First-principles data

Formula; Space group; Method; Result
ZrAu3LiTe4; P-43m; r2SCAN+rVV10; "m*_DOS (electrons) 0.19 mₑ; effective density of states in the conduction band at 300 K 2e+18 cm^-3; energy separation to the next conduction band 0.57 eV; m_h 0.68 mₑ; m*_DOS,h 2.1 mₑ; N_v at 300 K 7.7e+19 cm^-3"
Cu2DyNaF8; I422; r2SCAN; "m*_DOS (electrons) 35 mₑ; effective density of states in the conduction band at 300 K 5.2e+21 cm^-3; energy separation to the next conduction band of the same spin 0.00 eV; m_h 32 mₑ; m*_DOS,h 16 mₑ; N_v at 300 K 1.6e+21 cm^-3"
Na2NiSe2O8; P-1; r2SCAN+U; "m*_DOS (electrons) 0.47 mₑ; effective density of states in the conduction band at 300 K 8.1e+18 cm^-3; energy separation to the next conduction band of the same spin 0.34 eV; E_CBM(opposite spin) − E_CBM 0.04 eV; m_h 8.4 mₑ; m*_DOS,h 8.9 mₑ"
Na2Cu(SO4)2·2H2O; P21/c; r2SCAN; "m*_DOS (electrons) 12 mₑ; effective density of states in the conduction band at 300 K 1e+21 cm^-3; energy separation to the next conduction band of the same spin 0.00 eV; E_CBM(opposite spin) − E_CBM 3.68 eV; m_h 9.3 mₑ; m*_DOS,h 7.8 mₑ"
Na2Mg2BiAs; P4mm; r2SCAN+rVV10; "m*_DOS (electrons) 0.14 mₑ; effective density of states in the conduction band at 300 K 1.3e+18 cm^-3; energy separation to the next conduction band 0.83 eV; m_h 0.43 mₑ; m*_DOS,h 3.6 mₑ; N_v at 300 K 1.7e+20 cm^-3"
TlCl2; I41/a; r2SCAN+rVV10; "m*_DOS (electrons) 3.3 mₑ; effective density of states in the conduction band at 300 K 1.5e+20 cm^-3; energy separation to the next conduction band 0.30 eV; m_h 6.2 mₑ; m*_DOS,h 9.4 mₑ; N_v at 300 K 7.3e+20 cm^-3"
Tl2Rb3CsF6; C2/m; r2SCAN; "m*_DOS (electrons) 1.1 mₑ; effective density of states in the conduction band at 300 K 2.9e+19 cm^-3; energy separation to the next conduction band 0.09 eV; m_h 7.5 mₑ; m*_DOS,h 13 mₑ; N_v at 300 K 1.1e+21 cm^-3"
CaY2Te4; Cmcm; r2SCAN+rVV10; "m*_DOS (electrons) 0.66 mₑ; effective density of states in the conduction band at 300 K 1.4e+19 cm^-3; energy separation to the next conduction band 0.03 eV; m_h 0.53 mₑ; m*_DOS,h 0.67 mₑ; N_v at 300 K 1.4e+19 cm^-3"
Cr3MnO8; Cmc21; r2SCAN+U; "m*_DOS (electrons) 5.3 mₑ; effective density of states in the conduction band at 300 K 3.1e+20 cm^-3; energy separation to the next conduction band of the same spin 0.00 eV; E_CBM(opposite spin) − E_CBM 1.70 eV; m_h 3.8 mₑ; m*_DOS,h 4.5 mₑ"
PrAsTe; Pnma; r2SCAN+rVV10; "m*_DOS (electrons) 0.31 mₑ; effective density of states in the conduction band at 300 K 4.4e+18 cm^-3; energy separation to the next conduction band 0.00 eV; m_h 0.37 mₑ; m*_DOS,h 1.1 mₑ; N_v at 300 K 2.9e+19 cm^-3"
C6H12CoN8O8; P-1; r2SCAN+rVV10; "m*_DOS (electrons) 12 mₑ; effective density of states in the conduction band at 300 K 1e+21 cm^-3; energy separation to the next conduction band of the same spin 0.43 eV; m*_DOS,h 19 mₑ; N_v at 300 K 2e+21 cm^-3; energy separation to the next valence band of the same spin 0.10 eV"
sphene (calcium titanium silicate); C2/c; r2SCAN; "m*_DOS (electrons) 3.1 mₑ; effective density of states in the conduction band at 300 K 1.4e+20 cm^-3; energy separation to the next conduction band 0.05 eV; m_h 3.3 mₑ; m*_DOS,h 6.5 mₑ; N_v at 300 K 4.2e+20 cm^-3"
AuCuCs4P2; C2/m; r2SCAN+rVV10; "m*_DOS (electrons) 0.65 mₑ; effective density of states in the conduction band at 300 K 1.3e+19 cm^-3; energy separation to the next conduction band 0.85 eV; m_h 1.2 mₑ; m*_DOS,h 1.3 mₑ; N_v at 300 K 3.7e+19 cm^-3"
Bi4V2O11; P-1; r2SCAN; "m*_DOS (electrons) 1.4 mₑ; effective density of states in the conduction band at 300 K 4.1e+19 cm^-3; energy separation to the next conduction band 0.41 eV; m_h 2.5 mₑ; m*_DOS,h 4.0 mₑ; N_v at 300 K 2e+20 cm^-3"
AlNbO4 (aluminum niobate); I41md; r2SCAN; "m*_DOS (electrons) 2.6 mₑ; effective density of states in the conduction band at 300 K 1.1e+20 cm^-3; energy separation to the next conduction band 0.39 eV; m_h 1.8 mₑ; m*_DOS,h 1.7 mₑ; N_v at 300 K 5.8e+19 cm^-3"
CuPb2Cs3F9; C2/m; r2SCAN; "m*_DOS (electrons) 5.3 mₑ; effective density of states in the conduction band at 300 K 3e+20 cm^-3; energy separation to the next conduction band of the same spin 2.50 eV; m_h 6.0 mₑ; m*_DOS,h 6.9 mₑ; N_v at 300 K 4.6e+20 cm^-3"
Ce2SiS5; P21/c; r2SCAN; "m*_DOS (electrons) 17 mₑ; effective density of states in the conduction band at 300 K 1.7e+21 cm^-3; energy separation to the next conduction band of the same spin 0.00 eV; E_CBM(opposite spin) − E_CBM 0.02 eV; m*_DOS,h 20 mₑ; N_v at 300 K 2.2e+21 cm^-3"
BaLi2GeTe3S; Cm; r2SCAN+rVV10; "m*_DOS (electrons) 0.35 mₑ; effective density of states in the conduction band at 300 K 5.2e+18 cm^-3; energy separation to the next conduction band 2.53 eV; m_h 0.70 mₑ; m*_DOS,h 0.76 mₑ; N_v at 300 K 1.7e+19 cm^-3"
BeZnS2; I-42d; r2SCAN; "m*_DOS (electrons) 0.43 mₑ; effective density of states in the conduction band at 300 K 7.2e+18 cm^-3; energy separation to the next conduction band 0.58 eV; m_h 0.79 mₑ; m*_DOS,h 1.4 mₑ; N_v at 300 K 4.1e+19 cm^-3"
ZnCr2O6; C2/m; r2SCAN+U; "m*_DOS (electrons) 13 mₑ; effective density of states in the conduction band at 300 K 1.2e+21 cm^-3; energy separation to the next conduction band of the same spin 0.01 eV; m_h 2.8 mₑ; m*_DOS,h 3.8 mₑ; N_v at 300 K 1.8e+20 cm^-3"
HfNF; R-3m; r2SCAN; "m*_DOS (electrons) 4.3 mₑ; effective density of states in the conduction band at 300 K 2.2e+20 cm^-3; energy separation to the next conduction band 1.67 eV; m_h 1.4 mₑ; m*_DOS,h 5.6 mₑ; N_v at 300 K 3.3e+20 cm^-3"
UMg3N4; I4/mmm; r2SCAN; "m*_DOS (electrons) 47 mₑ; effective density of states in the conduction band at 300 K 8e+21 cm^-3; energy separation to the next conduction band 0.09 eV; m_h 1.5 mₑ; m*_DOS,h 3.2 mₑ; N_v at 300 K 1.4e+20 cm^-3"
FrBi2F7; Cmmm; r2SCAN; "m*_DOS (electrons) 3.4 mₑ; effective density of states in the conduction band at 300 K 1.5e+20 cm^-3; energy separation to the next conduction band 0.04 eV; m_h 0.80 mₑ; m*_DOS,h 1.6 mₑ; N_v at 300 K 4.9e+19 cm^-3"
Tl2KI3; Immm; r2SCAN+rVV10; "m*_DOS (electrons) 1.2 mₑ; effective density of states in the conduction band at 300 K 3.2e+19 cm^-3; energy separation to the next conduction band 0.20 eV; m_h 0.68 mₑ; m*_DOS,h 1.1 mₑ; N_v at 300 K 3.1e+19 cm^-3"